| Compound | Symmetry | Method | Result |
|---|---|---|---|
| YbCmTe₃ | Cmcm | r2SCAN+rVV10 | distance to the convex hull 73 meV atom⁻¹; cohesive energy Ec 4.27 eV per atom; electronic density of states at the Fermi level N(EF) 0.87 per eV per atom; Sommerfeld parameter γ from the bare DOS at EF 2.48 ×10⁻⁴ k_B/K per atom; ρ 8.35 g/cm3; net magnetic moment 6.33 μB per formula unit |
| Cu₃La₄O₄Se₄ | I4̄2m | r2SCAN | distance to the convex hull 1 meV atom⁻¹; cohesive energy Ec 5.61 eV per atom; electronic density of states at the Fermi level N(EF) 0.35 per eV per atom; Sommerfeld parameter γ from the bare DOS at EF 12.3 mJ/(mol K²); ρ 6.52 g/cm3 |
| ZrTiAu6 | C2/m | r2SCAN | distance to the convex hull 79 meV atom⁻¹; cohesive energy Ec 4.26 eV per atom; electronic density of states at the Fermi level N(EF) 0.46 per eV per atom; Sommerfeld parameter γ from the bare DOS at EF 8.72 mJ/(mol K²); ρ 15.49 g/cm3; heat of formation with spin-orbit effects included -0.422 eV per atom |
| Cs₂LiS₄V | Fddd | r2SCAN+rVV10 | isochoric molar heat capacity at 50 K 74.4 J/(mol K); isochoric molar heat capacity at 100 K 116.8 J/(mol K); isochoric molar heat capacity at 200 K 159.2 J/(mol K); isochoric molar heat capacity at 298 K 177.6 J/(mol K); isochoric molar heat capacity at 600 K 193.6 J/(mol K); isochoric molar heat capacity at 1000 K 197.6 J/(mol K) |
| Rh₃Sb | Pm3̄m | PBEsol+DMFT | electronic specific heat coefficient Cel/T 4.488 mJ/(mol K²) |
| MgPt3Zn2 | P4/mmm | r2SCAN | distance to the convex hull 6 meV atom⁻¹; cohesive energy Ec 4.34 eV per atom; electronic density of states at the Fermi level N(EF) 0.20 per eV per atom; Sommerfeld parameter γ from the bare DOS at EF 2.82 mJ/(mol K²); ρ 14.06 g/cm3; heat of formation with spin-orbit effects included -0.692 eV per atom |
| α-Br₈Nb₃ | - | r2SCAN+rVV10 | vibrational entropy S_vib at T = 50 K 47 J/(mol K); vibrational entropy S_vib at T = 100 K 141 J/(mol K); vibrational entropy S_vib at T = 200 K 292 J/(mol K); vibrational entropy S_vib at T = 298 K 393 J/(mol K); vibrational entropy S_vib at T = 600 K 579 J/(mol K); vibrational entropy S_vib at T = 1000 K 717 J/(mol K) |
| In2GeTe | I-42d | r2SCAN+rVV10, harmonic, at constant volume | harmonic heat capacity CV at 298 K (r2SCAN) 96.0 J/(mol K) |
| Pd₃In₇ phase | - | r2SCAN | (V_compound − V_elements)/V_elements -6.39 %; enthalpy of formation from the elements -448 kJ/mol; energy relative to the lowest-energy decomposition products -42 kJ/mol; elastic modulus (E) 122 GPa; bulk elastic modulus 87 GPa; shear modulus 48 GPa |
| Ag₂Mg₃Zn | Cmmm | r2SCAN | distance to the convex hull 19 meV atom⁻¹; cohesive energy Ec 2.22 eV per atom; electronic density of states at the Fermi level N(EF) 0.26 per eV per atom; Sommerfeld parameter γ from the bare DOS at EF 3.72 mJ/(mol K²); ρ 5.51 g/cm3 |
| AlSSi₈ | P3̄m1 | r2SCAN+rVV10, harmonic | upper-to-lower edge frequency ratio of the lowest phonon band gap (r2SCAN, 1 if no gap) 1; zero-point energy (r2SCAN) 60.2 meV atom⁻¹; r²SCAN-calculated S_vib at 298 K 202 J/(mol K) |
| Br₅C₂Ce₄ | Immm | r2SCAN+rVV10 | cohesive energy Ec 5.26 eV per atom; electronic density of states at the Fermi level N(EF) 0.19 per eV per atom; Sommerfeld parameter γ from the bare DOS at EF 5.0 mJ/(mol K²); ρ 5.67 g/cm3 |